DFT results

Task: estimate the DFT (r2SCAN) result for Ca₂AgRuO₆ (No. 146) (at a temperature of 600 K).
Answer: intragranular κ_lat along the a axis (grain size 100 nm) 1.9 W m-1 K-1, b-axis lattice thermal conductivity of a single 100 nm grain 1.9 W m-1 K-1 and grain-interior phonon thermal conductivity parallel to c at 100 nm grain size 1.6 W m-1 K-1

Q: What does PBEsol+DMFT give for ZrPdNiAl (No. 216)?
A: The theoretical band gap E_g is 0.0 eV.

Q: What does DFT (r2SCAN) give for Ba₄SnP (No. 123)?
A: The ρλ along the worst axis is 96.2 ×10⁻¹⁶ Ω m² and the degree of transport spin polarisation is 84 %.

Q: What does DFT (r2SCAN) give for La₈Rh₂IrPt (No. 10)?
A: The ρλ along the worst axis is 35.7 ×10⁻¹⁶ Ω m².

Q: What does r2SCAN+U+rVV10 give for Cs₂AgNiCl₆ (No. 139)?
A: The main component V_zz of the EFG tensor at Cs is 0.57 ×10²¹ V/m², the EFG asymmetry parameter η at the Cs site is 0.00, the size of the Cs NMR quadrupolar coupling C_Q is 0.047 MHz, the position of the highest-frequency peak in the cesium NQR spectrum is 0.010 MHz, the main component V_zz of the EFG tensor at Ag is -4.49 ×10²¹ V/m² and the EFG asymmetry parameter η at the Ag site is 0.00.

Q: What does DFT (r2SCAN) give for BaPt3Al2 (P6/mmm)?
A: The free-carrier plasma energy without interband screening is 5.66 eV, the smallest principal value of unscreened ħω_p is 3.69 eV, the lowest plasmon excitation energy is 12.76 eV, the −Re(ε)/Im(ε) at a wavelength of 633 nm is 1.0, the solar absorptivity of the opaque material is 32 % and the T_vis of a 10 nm film is 40 %.

Q: What does r2SCAN+U give for SrCo₂(AsO₄)₂ (No. 148)?
A: The ⟨V_Bader⟩(Sr) is 18.0 Å^3, the ⟨V_Bader⟩(Co) is 8.7 Å^3, the ⟨V_Bader⟩(As) is 7.7 Å^3 and the ⟨V_Bader⟩(O) is 13.6 Å^3.

Task: estimate the r2SCAN+rVV10 result for Sr5Bi3F (I4/mcm).
Answer: effective mass of holes in the a–b plane 0.28 m_e and hole effective mass along c 1.4 m_e

Q: What does DFT (r2SCAN) give for Ca₂Ni₄ZnAs₃ (No. 115)?
A: The enthalpy of formation is -0.7 eV/atom.

Q: What does DFT (r2SCAN) give for Ti₆InSn (No. 200)?
A: The d(log moment)/d(log volume) is 0.19 and the bulk modulus B is 112 GPa.

Q: What does DFT (r2SCAN) give for kesterite-type Cu₂ZnSiSe₄?
A: The high-frequency dielectric constant is 8.36, the phonon contribution to the static permittivity is 2.13, the optical index n is 2.89, the optical anisotropy Δn is 0.009, the optical reflectivity at photon energies below E_g is 0.236 and the electronic part of the polarisability (α_el) is 28.7 Å³ per formula unit.

Task: estimate the r2SCAN with HSE06 band edges result for Ru vacancy in RuSe2 (Pa-3) (remark: further charges may be stable).
Answer: N_unpaired (q = +4) 0.00, N_unpaired (q = 0) 0.00, N_unpaired (q = -1) 1 and N_unpaired (q = -2) 0.00

Task: estimate the r2SCAN+rVV10 result for a neutral As vacancy in In2GaAs3 (I-4m2) (site 2c at 0 0.5 0.25, As-rich).
Answer: energy of formation with atoms fixed at their unrelaxed positions 2.76 eV

Task: estimate the r2SCAN+rVV10 result for a Rb₂ZnI₄(010) slab (No. 11) (terminated by I over Rb₂ZnI₂).
Answer: surface energy 0.2 J/m^2

Q: What does DFT (r2SCAN) give for SrCu₃Al₂ (No. 62)?
A: The cell volume per atom is 18 Å³/atom.

Q: What does r2SCAN+rVV10 give for GaS (No. 12)?
A: The energy cost of exfoliation per unit area (ΔE_exf) is 15.0 meV/Å^2, the E_exfol/atom is 48 meV/atom, the monolayer ionization energy is 6.22 eV and the single-layer electron affinity is 3.36 eV.

Task: estimate the DFT (r2SCAN) result for CaMg₂Te₃ (No. 12).
Answer: maximum zone-centre vibrational frequency of the computational cell 265.4 cm^-1

Q: What does DFT (r2SCAN) give for Zn₃MnSe₄ (No. 215) (at a temperature of 600 K)?
A: The frequency at which the normalised accumulated lattice thermal conductivity for 100 nm crystallites reaches 50% is 54 cm^-1 and the frequency at which the normalised accumulated lattice thermal conductivity for 100 nm crystallites reaches 90% is 118 cm^-1.

Task: estimate the DFT (r2SCAN) result for Sc₃Au₂Ga₃ (No. 63).
Answer: density of states at the Fermi level with spin-orbit coupling 0.47 per eV per atom

Task: estimate the DFT (r2SCAN) result for InGa₂P₃ (No. 36) (under biaxial strain of +2.4% in the (100) plane, other dimensions fixed) (remark: doubtful).
Answer: mean electronic dielectric constant ε_∞ 9.674 and static refractive index n(0) averaged over directions 3.110

Q: What does hybrid DFT (HSE06) give for an As_Si-V_Si pair in 4H-SiC (No. 186) (remark: As_Si–v_Si can rearrange into a lower defect; v_Si can rearrange into a lower defect)?
A: The pair binding energy (isolated defects minus complex) for (As_Si-V_Si)[−] formed from As_Si[+] + V_Si[2−] is 1.08 eV and the pair binding energy (isolated defects minus complex) for (As_Si-V_Si)[2−] formed from As_Si[+] + V_Si[3−] is 1.46 eV.

Q: What does DFT (r2SCAN) give for BaSr₂In₂ (No. 127)?
A: The Ba 5d partial density of states at the Fermi level per eV per Ba atom is 0.36, the Sr 4d partial density of states at the Fermi level per eV per Sr atom is 0.39, the In 5s partial density of states at the Fermi level per eV per In atom is 0.033 and the In 5p partial density of states at the Fermi level per eV per In atom is 0.73.

Q: What does DFT (r2SCAN) give for Pa₃Pd₂Si₄ (No. 12)?
A: The bare plasma frequency ω_pl is 1.92 eV, the rms electron group velocity at E_F is 1.83 ×10⁵ m/s, the ρ_0λ product is 26.4 ×10⁻¹⁶ Ω m², the smallest principal plasma frequency is 1.48 eV, the maximum Drude plasma frequency is 2.18 eV and the product of resistivity and electron mean free path along the most favourable axis is 21.9 ×10⁻¹⁶ Ω m².

Q: What does DFT (r2SCAN) give for SrFeAl3 (Pm-3m)?
A: The cell volume per atom is 20 Å³/atom.